Calculations on a Cu(111) coating on monazite-structured LaPO4(010) with r2SCAN+rVV10 (remark: this method failed a lab check: a work of adhesion's change between two substrates) yield a separation work of 0.590 J/m^2, a work of adhesion (capped at twice the metal surface energy) of 0.594 J/m^2 and an equilibrium contact angle of 133 deg.
Calculations on Ba2HfS4(001)/monoclinic HfZrO4(001) [ferroelectric hafnia (100)] with r2SCAN+rVV10 yield an ideal work of separation (W_sep) of 1.01 J/m^2, a shortest film–substrate distance of 2.63 Å and an interfacial dipole energy of -1.64 eV.
With r2SCAN+rVV10, we obtain for I-42d ZnSnP2(101) on I-42d CuInS2(101), fit 2 an ideal work of adhesion of 1.12 J/m^2 and a shortest cross-interface distance d_min of 2.19 Å.
Calculations on Au(100)/HfSiO4(110) with r2SCAN+rVV10 (remark: this method failed a lab check: work of separation) yield an ideal work of separation (W_sep) of 0.486 J/m^2.
Calculations on cubic ZnS(110)/PbS(110) with r2SCAN+rVV10 yield an ideal work of separation (W_sep) of 0.393 J/m^2, a shortest film–substrate distance of 2.35 Å and an interfacial dipole energy of 1.10 eV.
Calculations on Nb3Sn(111)/TiTe2(0001) with r2SCAN+rVV10 yield an ideal work of separation (W_sep) of 1.90 J/m^2, a shortest film–substrate distance of 2.80 Å and a ΔΦ (Nb3Sn relative to TiTe2) of -1.27 eV.
Calculations on an In(101) coating on rock salt-structured KCl(110) with r2SCAN+rVV10 (remark: this method failed a lab check: a work of adhesion's change between two substrates) yield a separation work of 0.31 J/m^2, a work of adhesion (capped at twice the metal surface energy) of 0.31 J/m^2 and an equilibrium contact angle of 113 deg.
Calculations on Fm-3m Cu(111) on Fm-3m HgF2(111) with r2SCAN+rVV10 (remark: this method failed a lab check: work of separation) yield an ideal work of separation (W_sep) of 1.81 J/m^2.